Calculated properties

[PBEsol, with HSE06's band energies] K2PtH4 [P4/mmm], carriers: electrons: electron mobility along the highest-mobility axis (full matrix elements) = 120 cm²/Vs, in-plane (basal) mobility of electrons in a uniaxial crystal = 33 cm²/Vs, electron mobility along the c axis of a tetragonal, trigonal or hexagonal crystal = 120 cm²/Vs, electron mobility weighted by the density-of-states effective mass to the power 3/2 = 17 cm²/Vs, electron momentum relaxation time = 11 fs, n-type Seebeck coefficient magnitude predicted by that model for 10¹⁸ carriers/cm³ = 380 μV/K